Computed values

Ba₂BN₂Cl (space group R3̄m) was studied in r2SCAN shifted to the HSE06 gap, where its no(589 nm) equals 1.87 and its refractive index nc at 589 nm equals 1.96.
C₁₆H₁₉NO₂S (space group P1̄) was studied in r2SCAN+rVV10 shifted to the HSE06 gap, where its principal index of refraction at λ = 589 nm with vibration direction 35° from c equals 1.61, its index of refraction at 38° to the b-axis for a wavelength of 589 nm equals 1.85 and its refractive index at 589 nm normal to the bc plane equals 1.91.
Within r2SCAN+rVV10 shifted to the HSE06 gap, NaLiCeCl₆ (sodium lithium cerium chloride) (space group P3̄1c) is found to have a no(589 nm) of 1.91 and a refractive index nc at 589 nm of 1.87.
Rb₄MgCl₆ (rubidium magnesium chloride) (space group R3̄c) was studied in r2SCAN+rVV10 shifted to the HSE06 gap, where its no(589 nm) equals 1.61 and its refractive index nc at 589 nm equals 1.62.
Within r2SCAN shifted to the HSE06 gap, ordered Na₂AgSb₀.₅P₀.₅ (space group Amm2) is found to have an a-axis refractive index at 589 nm of 2.87, a b-axis refractive index at 589 nm of 3.17 and a refractive index nc at 589 nm of 4.45.
Li₂TlBi₃S₆ (lithium thallium bismuth sulfide) (space group C2/m) was studied in r2SCAN shifted to the HSE06 gap, where its n (λ = 589 nm, E at 22° to a) equals 3.51, its b-axis refractive index at 589 nm equals 3.84 and its principal index of refraction at λ = 589 nm with vibration direction 34° from c equals 4.00.
Ba₂PoF₈ (space group Imm2) was studied in r2SCAN shifted to the HSE06 gap with spin–orbit coupling, where its a-axis refractive index at 589 nm equals 1.73, its b-axis refractive index at 589 nm equals 1.76 and its refractive index nc at 589 nm equals 1.68.
Within r2SCAN+rVV10 shifted to the HSE06 gap, ordered Cs₁.₅K₀.₅AgSb (space group Pm) is found to have a n (λ = 589 nm, E at 32° to a) of 2.77, a b-axis refractive index at 589 nm of 3.52 and a principal index of refraction at λ = 589 nm with vibration direction 49° from c of 3.55.